| formula | space group | functional | result |
|---|---|---|---|
| tetragonal TlCu$_{4}$TeSe$_{2}$ | P4/mmm | r2SCAN meta-GGA | α²F-weighted log-average phonon energy from r2SCAN 9.7 meV; product λ⟨ω²⟩ of EPC constant and mean square phonon frequency 24 meV² |
| cubic LuGa$_{3}$ | Pm$\bar{3}$m | r2SCAN meta-GGA | α²F-weighted log-average phonon energy from r2SCAN 12.8 meV; defect-free London length λ$_{L}$ with the r2SCAN functional 33 nm; intrinsic coherence length ξ$_{0}$ from r²SCAN 362 nm; superconducting gap variation over the Fermi surface (r2SCAN) 28 %; λ⟨ω²⟩ (r2SCAN) 134 meV² |
| LiTa4C4 | I4/m | r2SCAN meta-GGA | α²F-weighted log-average phonon energy from r2SCAN 31.7 meV; defect-free London length λ$_{L}$ with the r2SCAN functional 48 nm; intrinsic coherence length ξ$_{0}$ from r²SCAN 571 nm; superconducting gap variation over the Fermi surface (r2SCAN) 34 %; λ⟨ω²⟩ (r2SCAN) 1057 meV² |
| cubic Ir$_{2}$Si | Fm$\bar{3}$m | r2SCAN meta-GGA | α²F-weighted log-average phonon energy from r2SCAN 13.6 meV; defect-free London length λ$_{L}$ with the r2SCAN functional 27 nm; intrinsic coherence length ξ$_{0}$ from r²SCAN 502 nm; superconducting gap variation over the Fermi surface (r2SCAN) 69 %; λ⟨ω²⟩ (r2SCAN) 197 meV² |